According to r²SCAN, ZnGeTeO6 (space group P4_2nm) has a bulk modulus of 206 GPa.
According to r2SCAN + SOC, BaBi2Se4 (space group Cmcm) (remark: The undoped crystal's own electrons and holes change the coefficient by 10 μV/K or more up to 10¹⁹ per cm³ at 600 K and up to 10²⁰ at 900 K, and the second set's often at heavier doping and lower temperature too. Those values, of which some even have their sign reversed, hang on the gap, and on giving electrons and holes the same relaxation time. r2SCAN usually makes a gap too narrow. HSE06 gives these bands a gap of 0.38 eV) has a undoped Seebeck coefficient (a, 300 K) of -340 μV/K, a undoped Seebeck coefficient (a, 600 K) of -222 μV/K, a undoped Seebeck coefficient (a, 900 K) of -191 μV/K, a undoped Seebeck coefficient (b, 300 K) of -320 μV/K, a undoped Seebeck coefficient (b, 600 K) of -167 μV/K and a undoped Seebeck coefficient (b, 900 K) of -121 μV/K.
According to HSEsol, the MgBe2Se3 (010) surface (space group Cc) (17.3 Å film) has a computed band gap of 3.50 eV.
According to HSE, electrons in Cs2KSmCl6 (space group Fm-3m) has a highest power factor over relaxation time (300 K) of 22 ×10¹⁰ W/(m K² s), a highest power factor over relaxation time (600 K) of 42 ×10¹⁰ W/(m K² s) and a highest power factor over relaxation time (900 K) of 48 ×10¹⁰ W/(m K² s).
At the r2SCAN+rVV10 level, InN(0001)A [P6_3mc] with a Nb4N5(100) [I4/m] overlayer (remark: this method failed a lab check: work of separation) shows a work of separation of 2.70 J/m².
At the r²SCAN level, GaAl2P2Sb (space group Imm2) shows a volume of 23.1 Å³/atom.
At the r²SCAN level, Zr3TaN4 (space group R-3m) shows a density of 9.09 g/cm³, an energy above competing phases of 98 meV/atom, a cohesive energy of 7.21 eV/atom and a states at Fermi level of 0.34 per eV per atom.
At the r²SCAN level, NbFeNi (space group Imma) shows a plasma frequency of 2.57 eV, a rms Fermi velocity of 1.59 ×10⁵ m/s, a resistivity times mean free path of 13.1 ×10⁻¹⁶ Ω m², a lowest plasma frequency of 2.48 eV, a highest plasma frequency of 2.61 eV and a resistivity times mean free path along best axis of 12.5 ×10⁻¹⁶ Ω m².
At the GGA-PBEsol level, an Al dopant on a Si site (Al_Si) (next to 1 Ir, 4 Ni and 4 Pd) in IrPdNi2Si2 (space group P4mm) (1 in 8) shows a density of states within about 0.4 eV of the Fermi level of 0.459 states/eV per atom.
According to r2SCAN+rVV10, Sb3AsSe6 (space group P2_1/m) (remark: without LO-TO splitting) has a top optical phonon of 249 cm-1.
According to SOGGA, CaGe2Br6 (space group R-3m) has a mean electron mass of 0.39 m_e.
At the r2SCAN with HSE06 band edges level, a Dy dopant on a K site (Dy_K) in K2ZrGe2O7 (space group C2/c) (remark: further charges may be stable) shows a zero phonon line (hole capture at charge 0) of 3.39 eV, a relaxation energy (hole capture at charge 0) of 1.49 eV, a mean phonon energy (hole capture at charge 0) of 53 meV, a lower bound on the Huang Rhys factor (hole capture at charge 0) of 28.0, a classical barrier to nonradiative capture (hole capture at charge 0) of 0.60 eV and an emission peak if radiative (hole capture at charge 0) of 1.90 eV.
At the r²SCAN level, CuPu3S6 (space group Cmc2_1) shows a states at Fermi level with spin-orbit coupling of 1.00 per eV per atom.
At the HSE level, TaW3Mo4Ru4Pt4 (space group Immm) (-4.5% biaxial strain in the (001) plane) shows a computed band gap of 0.00 eV.
According to HSE, CsK2MgF5 (space group Immm) has a computed band gap of 8.21 eV.
At the r²SCAN level, Ca2Rh2In3Sn (space group Cm) shows an electrons per atom (filled shells, Sn 5s) of 1.4, a band centre from the Fermi level (filled shells, Sn 5s) of -7.65 eV, an electrons per atom (filled shells, Sn 5p) of 2.9 and a band centre from the Fermi level (filled shells, Sn 5p) of -2.93 eV.